Simulation summary

Ce6PuMg2 in C2/m was studied in r2SCAN, where its density of states at the Fermi level equals 1.29 per eV per atom.

V₉GaGe₂ in Pmmm, no. 47 was studied in r2SCAN, where its density of states at the Fermi level equals 1.24 per eV per atom.